Calculated properties

Ba2ZnSb2 (Ibam) was studied in r²SCAN+rVV10 and r²SCAN, where its position of the strongest Raman peak equals 130 cm⁻¹, its strongest Raman peak area as % of total spectral area equals 35, its Raman efficiency dS/dΩ of the most intense line equals 3000 ×10⁻⁹ per cm per sr, its total Raman scattering efficiency equals 8400 ×10⁻⁹ per cm per sr and its average ion-clamped dielectric constant equals 10.16.
BaNiO2 (Cmcm) was studied in r²SCAN+U and r²SCAN, where its position of the strongest Raman peak equals 343 cm⁻¹, its strongest Raman peak area as % of total spectral area equals 60, its Raman efficiency dS/dΩ of the most intense line equals 950 ×10⁻⁹ per cm per sr, its total Raman scattering efficiency equals 1600 ×10⁻⁹ per cm per sr and its average ion-clamped dielectric constant equals 4.58.
Within DFT (r2SCAN), Nb2Co2AlSb (I-42d) is found to have a position of the strongest Raman peak of 248 cm⁻¹, a strongest Raman peak area as % of total spectral area of 39, a Raman efficiency dS/dΩ of the most intense line of 7700 ×10⁻⁹ per cm per sr, a total Raman scattering efficiency of 20000 ×10⁻⁹ per cm per sr and an average ion-clamped dielectric constant of 22.19.
Within r²SCAN+rVV10 and r²SCAN, MoTeS (R3m) is found to have a position of the strongest Raman peak of 236 cm⁻¹, a strongest Raman peak area as % of total spectral area of 82, a Raman efficiency dS/dΩ of the most intense line of 12000 ×10⁻⁹ per cm per sr, a total Raman scattering efficiency of 15000 ×10⁻⁹ per cm per sr and an average ion-clamped dielectric constant of 14.72.
Within r²SCAN+rVV10 and r²SCAN, Sr2MgBi2 (Cmc21) is found to have a position of the strongest Raman peak of 69 cm⁻¹, a strongest Raman peak area as % of total spectral area of 24, a Raman efficiency dS/dΩ of the most intense line of 2000 ×10⁻⁹ per cm per sr, a total Raman scattering efficiency of 8300 ×10⁻⁹ per cm per sr and an average ion-clamped dielectric constant of 9.94.
Within r²SCAN+rVV10 and r²SCAN, SrAl2Te4 (I422) is found to have a position of the strongest Raman peak of 149 cm⁻¹, a strongest Raman peak area as % of total spectral area of 54, a Raman efficiency dS/dΩ of the most intense line of 4900 ×10⁻⁹ per cm per sr, a total Raman scattering efficiency of 9100 ×10⁻⁹ per cm per sr and an average ion-clamped dielectric constant of 6.60.
SrCaZnN2 (I4mm) was studied in DFT (r2SCAN), where its position of the strongest Raman peak equals 653 cm⁻¹, its strongest Raman peak area as % of total spectral area equals 33, its Raman efficiency dS/dΩ of the most intense line equals 540 ×10⁻⁹ per cm per sr, its total Raman scattering efficiency equals 1700 ×10⁻⁹ per cm per sr and its average ion-clamped dielectric constant equals 5.70.
Within DFT (r2SCAN), Mg2NF (I41/amd) is found to have a position of the strongest Raman peak of 320 cm⁻¹, a strongest Raman peak area as % of total spectral area of 51, a Raman efficiency dS/dΩ of the most intense line of 110 ×10⁻⁹ per cm per sr, a total Raman scattering efficiency of 220 ×10⁻⁹ per cm per sr and an average ion-clamped dielectric constant of 3.43.